Ni3Ag6InSb (Cm); PET-OMat-S (machine-learned potential); unit-cell volume 364.9 Å³; number of formula units Z 2
LiZrNO (P-6m2); MACE-MPA-0 (machine-learned potential); unit-cell volume 49.86 Å³; number of atoms in the cell 4
Hf₃Nb₃CN₅ (P4mm, No. 99); r²SCAN; unit-cell volume (12 atoms) 137.0 Å³; volume per atom 11.42 Å³
Zr₃Pb (P6₃/mmc, No. 194); r2SCAN+rVV10; unit-cell volume 180.9 Å³; number of atoms in the cell 8
YSc₃Ru₆Ni₂ (R3m, No. 160); r²SCAN; unit-cell volume (hexagonal axes) 573.2 Å³; number of formula units Z 3
rhombohedral perovskite BiAlO₃; HSE; unit-cell volume (hexagonal axes, 30 atoms) 333.3 Å³; volume per atom 11.11 Å³
Ba₂PdAu₃Al₄ (P4̄m2, No. 115); r²SCAN; unit-cell volume (10 atoms) 223.7 Å³
HgSb₂Se₄ (C2/m, No. 12); r2SCAN+rVV10; unit-cell volume 780.4 Å³; number of formula units Z 4
Mg₂CoPN₄ (I4̄2m, No. 121); MACE-MPA-0 (machine-learned potential); unit-cell volume 176.3 Å³; number of formula units Z 2
Cs₂SiS₃ (C2/m, No. 12); HSE; unit-cell volume (24 atoms) 824.8 Å³
IrNiSi₂ (Pmc2₁, No. 26); MACE-MPA-0 (machine-learned potential); unit-cell volume 106.4 Å³; number of formula units Z 2
Ba2CdSbP (Cmc21); r2SCAN+rVV10; unit-cell volume 680.8 Å³; number of formula units Z 4
Nb5Cd2 (I4/mmm); GGA-PBEsol; unit-cell volume (14 atoms) 256.5 Å³
Sc₄Bi₂O (I4/mmm, No. 139); r²SCAN; unit-cell volume 295.3 Å³; number of atoms in the cell 14; volume per atom 21.09 Å³
YRuGa5 (P4/mmm); GGA-PBEsol; unit-cell volume 123.6 Å³; number of formula units Z 1
PdGeSb₂S₆ (C2/m, No. 12); r2SCAN+rVV10; unit-cell volume (40 atoms) 926.8 Å³
Ba₃Se₂Te (P3̄m1, No. 164); SOGGA; unit-cell volume 221.0 Å³; number of formula units Z 1
EuGe2-type CaSi₂; GGA-PBEsol; unit-cell volume 62.66 Å³; number of formula units Z 1; volume per atom 20.89 Å³
TiO2 (Fd-3m); SevenNet-l3i5 (machine-learned potential); unit-cell volume (Z = 8) 594.9 Å³
PaAuSi (P-6m2); r²SCAN; unit-cell volume (3 atoms) 61.35 Å³
Y6As2Sb3Bi (C2/m); r²SCAN; unit-cell volume 681.5 Å³; number of atoms in the cell 24; volume per atom 28.40 Å³
SnGeTeSe (P1, No. 1); GGA-PBE; unit-cell volume 234.0 Å³; number of formula units Z 2
BaCaRu₂O₆ (Amm2, No. 38); revTPSS; unit-cell volume (20 atoms) 249.7 Å³
Ga₂AlBAs₄ (R3m, No. 160); r2SCAN0+SOC; unit-cell volume (hexagonal axes) 485.6 Å³; number of formula units Z 3
MoRe₂Os (Pmm2, No. 25); r²SCAN; unit-cell volume (4 atoms) 59.00 Å³; volume per atom 14.75 Å³
SrNiGe₃ (I4mm, No. 107); PET-OMat-S (machine-learned potential); unit-cell volume (10 atoms) 194.9 Å³
BaSrTi2O6 (Amm2); GGA-PBEsol; unit-cell volume 244.9 Å³; number of atoms in the cell 20; volume per atom 12.25 Å³
D022 TiAl₃ (I4/mmm, No. 139); GGA-PBE; unit-cell volume (Z = 2) 127.4 Å³
Ge2BiGaTe5 (R3m); LDA; unit-cell volume (hexagonal axes, 27 atoms) 744.7 Å³
Fe₃Pt₂Ni₇ (Pmmm, No. 47); GGA-PBE; unit-cell volume 144.5 Å³; number of atoms in the cell 12
Zr₄TiSe₅ (C2/m, No. 12); mBEEF; unit-cell volume 429.2 Å³; number of formula units Z 2
TmFe₅Ge (Pnma, No. 62); GGA-PBE; unit-cell volume (Z = 4) 385.0 Å³